DFT results

PBEsol gives Mg4RhPd2Au in R-3m (+2% uniaxial strain along [0001], other dimensions held) a lowest optical phonon at the zone centre (negative if imaginary) of 76.20 cm⁻¹.
PBEsol predicts that CaMg$_{2}$CdSe$_{4}$ in Fmmm (remark: doubtful: it relaxed to a cell whose proportions differ from the given one's by over 8%) has a volume of 22 Å³ per atom.
r2SCAN predicts that V$_{2}$Mo$_{7}$ in P-3m1 has a shear modulus of 112 GPa, a Young's modulus of 293 GPa, a Poisson ratio of 0.31, a density of 9.47 g/cm³, a hydrostatic bulk modulus of 258 GPa and a universal anisotropy index of 0.38.
r2SCAN+rVV10 with HSE06 band edges predicts that a film of GaSb(111)A on CaAgAs(10-10) has a valence offset (film less substrate) of -0.231 eV.
r2SCAN gives Ba2MgAg3Al4 in P-4m2 an elastic constant (C11) of 82.5 GPa, an elastic constant (C12) of 24.7 GPa, an elastic constant (C13) of 44.8 GPa, an elastic constant (C33) of 61.9 GPa, an elastic constant (C44) of 30.1 GPa and an elastic constant (C66) of 14.3 GPa.
HSE06 gives Ce$_{3}$Si$_{2}$S$_{8}$Br in C2/c a calculated least direct gap of 3.69 eV. Measurements on it find a band gap of 2.82 eV (monoclinic).
r2SCAN+rVV10 gives Fm-3m Au(100) on P4/nmm LaSF(001) (remark: this method failed a lab check: work of separation) a work of separation of 1.02 J/m².
r2SCAN+rVV10 predicts that InO(NO$_{3}$) in I-4 has a density of 4.16 g/cm³, an energy above competing phases of 47 meV/atom and a cohesive energy of 4.04 eV/atom.